Computed values

formula; symmetry; theory; result
LiScC; F-43m; PET-OMat-S (machine-learned potential); lowest zone-center optical phonon frequency (negative if imaginary) 438.9 1/cm
NbRh5Ga4; P4/mmm, #123; r2SCAN meta-GGA; bulk elastic modulus 220 GPa
HfNbSi; P4/nmm; r2SCAN meta-GGA; "wavelength of the reflectance dip 550 nm; reflectance at the dip 49 %"
MoP2; C2/m; r²SCAN+SOC; average volume per atom 14.6 Å^3/atom